Simulation summary

Q: What does r2SCAN+rVV10 give for LiPrIn₂ [Fm-3m, no. 225]?
A: The unit cell volume is 399.7 Å³ and the number of atoms in the cell is 16.

Q: What does r2SCAN+rVV10 give for LaPdSbO₆ [P312, no. 149]?
A: The unit cell volume is 122.9 Å³, the number of formula units Z is 1 and the volume per atom is 13.66 Å³.

Task: estimate the r2SCAN+rVV10 result for SrCuThPS₂ [Cmcm, no. 63].
Answer: unit cell volume (24 atoms) 553.4 Å³

Q: What does MACE-MPA-0 (machine-learned potential) give for Ba2Sc2O5 [C2/m]?
A: The unit cell volume is 309.0 Å³, the number of formula units Z is 2 and the volume per atom is 17.17 Å³.

Task: estimate the RPBE result for Ag2PtO2 [R-3m].
Answer: unit cell volume (hexagonal axes, 15 atoms) 259.6 Å³

Task: estimate the Stillinger-Weber (force field) result for Cd₈SeS₃Te₄ [Pm, no. 6].
Answer: unit cell volume (16 atoms) 472.5 Å³ and volume per atom 29.53 Å³

Q: What does CHGNet 0.3.0 (machine-learned potential) give for Cr₃NiO₆ [R3, no. 146] (remark: not the ground state)?
A: The unit cell volume (hexagonal axes, 30 atoms) is 302.9 Å³.

Q: What does GGA-PBEsol give for ferroelectric LiNbO3 [R3c]?
A: The unit cell volume (hexagonal axes) is 315.6 Å³ and the number of formula units Z is 6.

Task: estimate the SCAN+rVV10 result for 2H-MoSSe [P63mc].
Answer: unit cell volume 113.5 Å³ and number of formula units Z 2

Task: estimate the r2SCAN+U result for ScW₁₂Mo₁₁O₄₈ [Cmmm, no. 65].
Answer: unit cell volume (Z = 2) 1695 Å³

Task: estimate the r2SCAN+rVV10 result for Cs₂SeBr₂Cl₄ [I4/mmm, no. 139].
Answer: unit cell volume (Z = 2) 558.2 Å³

Task: estimate the HSE result for LiInCu₄ [F-43m, no. 216].
Answer: unit cell volume (Z = 4) 346.4 Å³ and volume per atom 14.43 Å³

Q: What does HSE03 give for NiAg8 [I4/mmm]?
A: The unit cell volume (Z = 2) is 304.2 Å³.

Task: estimate the r2SCAN+rVV10 result for YAlSi₂ [Cmcm, no. 63].
Answer: unit cell volume 291.5 Å³ and number of atoms in the cell 16

Task: estimate the GGA-PBEsol result for Ga₈P₃Sb₅ [P3m1, no. 156].
Answer: unit cell volume 404.3 Å³ and number of formula units Z 1

Q: What does GGA-PBE give for Ba₂MnFeO₆ [P4/mmm, no. 123]?
A: The unit cell volume (Z = 1) is 124.7 Å³.

Task: estimate the r²SCAN result for NaLiCoS₂ [P2₁/c, no. 14].
Answer: unit cell volume (20 atoms) 357.6 Å³ and volume per atom 17.88 Å³

Task: estimate the r²SCAN result for Ce₃GeO₈ [I-42m, no. 121].
Answer: unit cell volume (24 atoms) 313.4 Å³

Task: estimate the r²SCAN result for TaP [Cmcm].
Answer: unit cell volume 123.6 Å³ and number of atoms in the cell 8

Task: estimate the r²SCAN result for LaNiGe [P-6m2, no. 187].
Answer: unit cell volume (3 atoms) 63.78 Å³ and volume per atom 21.26 Å³

Q: What does SevenNet-l3i5 (machine-learned potential) give for Zr₄Ir₃Co [Pm, no. 6]?
A: The unit cell volume is 144.8 Å³, the number of formula units Z is 1 and the volume per atom is 18.10 Å³.

Task: estimate the GGA-PBEsol result for GaSiP [R3m, no. 160].
Answer: unit cell volume (hexagonal axes, Z = 6) 360.7 Å³

Task: estimate the EAM (force field) result for TaWCo₃Cu [R3m, no. 160].
Answer: unit cell volume (hexagonal axes, 18 atoms) 234.0 Å³

Task: estimate the r2SCAN+D3(BJ)-ATM+SOC result for ScBS₃ [C2/m, no. 12].
Answer: unit cell volume 326.9 Å³ and number of formula units Z 4